DFT results

crystal & theory & remark & result \\
\hline
film of orthorhombic Mg$_{2}$SiO$_{4}$(010) on tetragonal HgCdTe$_{2}$(100) [zincblende (110)] & r2SCAN+rVV10 & - & work of separation (WoS) 0.71 J m-2; shortest interatomic distance across the interface 2.13 Å; interface dipole potential step ΔV -0.13 eV \\
film of orthorhombic BaCl$_{2}$(001) on orthorhombic BaSi$_{2}$O$_{5}$(100) & r2SCAN+rVV10 & - & work of separation (WoS) 0.838 J m-2; shortest interatomic distance across the interface 2.66 Å; interface dipole potential step ΔV 1.26 eV \\
film of tetragonal Sr$_{2}$Nb$_{5}$O$_{9}$(001) on loellingite FeAs$_{2}$(101) & r2SCAN+rVV10 & this method failed a lab check: work of separation & work of separation (WoS) 1.47 J m-2 \\
film of rock-salt ThSe(100) on TiSi$_{2}$(010) (Fddd) & r2SCAN+rVV10 & - & work of separation (WoS) 1.58 J m-2; shortest interatomic distance across the interface 2.83 Å; interfacial contact potential -1.60 eV \\
Y(0001)/C-terminated WC(0001) interface & r2SCAN+rVV10 & this method failed its lab check & interfacial cleavage energy 6.12 J m-2; work of adhesion (limited to the metal's work of cohesion) 2.42 J m-2; contact angle 0 ° \\
film of fcc Pd(100) on cubic NiAl(110) & r2SCAN+rVV10 & - & work of separation (WoS) 4.17 J m-2; shortest interatomic distance across the interface 2.52 Å; interfacial contact potential 0.27 eV \\
P4/nmm PbBrF(001) on Fm-3m PbS(100) & r2SCAN+rVV10 & - & work of separation (WoS) 0.334 J m-2; shortest interatomic distance across the interface 3.28 Å; interface dipole potential step ΔV -0.208 eV \\
film of rhombohedral Sb$_{2}$TeSe$_{2}$(0001) on orthorhombic Ag$_{5}$SbS$_{4}$(110) & r2SCAN+rVV10 & - & work of separation (WoS) 0.262 J m-2; shortest interatomic distance across the interface 2.94 Å; interface dipole potential step ΔV -0.203 eV \\
film of cubic BAs(110) on cubic GaP(110) & r2SCAN+rVV10 & - & work of separation (WoS) 1.33 J m-2; shortest interatomic distance across the interface 1.97 Å; interface dipole potential step ΔV 0.412 eV \\
RuAl(110)/C54-structured TiSi$_{2}$(111) interface & r2SCAN+rVV10 & this method failed its lab check & interfacial cleavage energy 3.72 J m-2; work of adhesion (limited to the metal's work of cohesion) 3.72 J m-2; contact angle 68 ° \\
film of cubic TiIr$_{3}$(110) on perovskite LaRhO$_{3}$(100) & r2SCAN+rVV10 & this method failed a lab check: work of separation & work of separation (WoS) 3.23 J m-2 \\
film of cubic CsPbBr$_{3}$(100) on rhombohedral Al$_{2}$O$_{3}$(0001) & r2SCAN+rVV10 & - & work of separation (WoS) 0.969 J m-2; shortest interatomic distance across the interface 2.42 Å; interface dipole potential step ΔV 0.592 eV \\